{"formula": "Al4CuCo2", "sg": "I4/mmm", "xc": "EAM (force field)", "volume of the conventional unit cell [Å³]": 199.4, "number of formula units Z": 2}
{"formula": "Ag3TeO3F3", "sg": "R3", "xc": "PBEsol", "cell volume V (hexagonal axes, 30 atoms) [Å³]": 425.9}
{"formula": "KNiCoSe2", "sg": "I-4m2", "xc": "r2SCAN", "cell volume (10 atoms) [Å³]": 207.8}
{"formula": "Mo2W5", "sg": "I4/mmm", "xc": "EAM (force field)", "cell volume [Å³]": 222.3, "number of atoms in the cell": 14}